## cubic Na<sub>6</sub>MgBr<sub>6</sub>Cl<sub>2</sub> (No. 225)
r2SCAN+rVV10 shifted to the HSE06 gap results
direct-transition absorption onset at α = 10 × 10⁴ cm⁻¹: 6.47 eV
α at 589 nm (direct transitions only): 0.00 per μm
ideal solar cell efficiency η (thickness L = 0.5 μm, direct absorption): 0.0 %